Q: What does SG4 give for In3Ga2BSb6 (P3m1)?
A: The cell volume V (Z = 1) is 355.2 Å³.

Q: What does GGA-PBEsol give for GdLaO2 (C2/m)?
A: The unit cell volume is 122.4 Å³ and the number of atoms in the cell is 8.

Q: What does r²SCAN+D3(BJ) give for orthorhombic MoNb2TiS8 (Imm2)?
A: The unit cell volume (Z = 2) is 455.3 Å³.

Task: estimate the PET-OMat-S (machine-learned potential) result for tetragonal CoMoSi (P4/nmm).
Answer: unit cell volume 76.52 Å³ and number of atoms in the cell 6

Task: estimate the r²SCAN+rVV10 result for monoclinic RbCsSi2 (C2/c).
Answer: cell volume 1159 Å³ and number of formula units Z 8

Q: What does GGA-PBEsol give for orthorhombic Cd2TeSe (Pmc21)?
A: The unit cell volume is 249.1 Å³ and the number of formula units Z is 2.

Q: What does r²SCAN give for triclinic Cd2Se7O16 (P1)?
A: The unit cell volume (Z = 1) is 403.7 Å³.

Task: estimate the r²SCAN result for tetragonal Pt2HfSi2 (I4/mmm).
Answer: conventional cell volume 159.0 Å³ and number of atoms in the cell 10

Q: What does r²SCAN give for HfZrTiN3 (Imm2)?
A: The cell volume (Z = 2) is 133.7 Å³ and the volume per atom is 11.14 Å³.

Q: What does PET-OMat-S (machine-learned potential) give for In2Al2PSbAs2 (Pm)?
A: The unit cell volume is 217.1 Å³ and the number of atoms in the cell is 8.

Task: estimate the r²SCAN result for orthorhombic WMnB4 (Immm).
Answer: volume of the unit cell (12 atoms) 102.6 Å³ and volume per atom 8.551 Å³

Task: estimate the HSE06 result for cubic NbTl3Se4 (I-43m).
Answer: conventional cell volume (16 atoms) 512.4 Å³ and volume per atom 32.03 Å³

Q: What does r²SCAN give for triclinic Mo4K2O13 (P-1)?
A: The volume of the unit cell is 568.9 Å³ and the number of atoms in the cell is 38.

Q: What does GGA-PBEsol give for tetragonal MgCdCs2I2Br4 (I4/mmm)?
A: The unit-cell volume is 688.8 Å³ and the number of formula units Z is 2.

Q: What does r²SCAN give for AuCu3-type In3Sc (Pm-3m)?
A: The unit cell volume is 91.02 Å³ and the number of atoms in the cell is 4.

Q: What does GGA-PBE give for orthorhombic Al2Sn (Immm)?
A: The unit cell volume is 124.8 Å³ and the number of atoms in the cell is 6.